Calculated properties

* Sr2CdAs2 (space group Cmc21), (010) surface: r2SCAN meta-GGA E_surf 0.77 J m⁻²
* (SF6)(F2) (space group No. 148), (10-10) surface plane: r²SCAN+rVV10 E_surf 0.09 J m⁻²
* PrWN3 (space group No. 161), (10-14) surface plane: r2SCAN meta-GGA (remark: may be polar) E_surf 1.60 J m⁻²
* Ag7Al3 (space group No. 12), (310) surface plane: r2SCAN meta-GGA E_surf 1.01 J m⁻²
* zinc tin antimonide (ZnSnSb2) (space group No. 216), (210) surface plane: r²SCAN+rVV10 (remark: perhaps lowered by a distortion) E_surf 0.65 J m⁻²
* MgCdGe2P4 (space group I-4), (105) surface: r2SCAN meta-GGA (remark: may be polar) E_surf 0.89 J m⁻²
* C14 ZrAl2 (space group P63/mmc), (21-30) surface: r2SCAN meta-GGA E_surf 1.81 J m⁻²
* CdAs2Cl2 (space group No. 166), (01-18) surface plane: r²SCAN+rVV10 E_surf 0.50 J m⁻²